Computed values

Within DFT (PBEsol), Rh4Co (space group C2/m) is found to have a density of states within about 0.4 eV of the Fermi energy of 1.333 states/eV per atom, a degree of spin polarisation around EF of -6.52 % and a largest local spin magnetic moment μ_spin of 1.715 Bohr magnetons. GaAlF6 (space group R-3) was studied in HSE06 hybrid DFT, where its ε∞ equals 2.03, its refr. index equals 1.42, its double refraction equals 0.004, its electronic zero-frequency reflectivity R(0) equals 0.031 and its optical polarizability equals 5.41 Å³ per formula unit.